First-principles data

## Zr2ON2 in P1
DFT (r2SCAN) results
remark: signs depend on the cell's orientation
second-harmonic coefficient (d11): -15.4 pm/V
second-harmonic coefficient (d22): -14.0 pm/V
second-harmonic coefficient (d23): 11.6 pm/V
second-harmonic coefficient (d13): 8.55 pm/V
second-harmonic coefficient (d12): 7.55 pm/V
second-harmonic coefficient (d33): 1.43 pm/V

## Pb2ZrTiO6 in P4mm
DFT (r2SCAN) results
remark: signs depend on the cell's orientation
second-harmonic coefficient (d31): -12.1 pm/V
second-harmonic coefficient (d33): -0.47 pm/V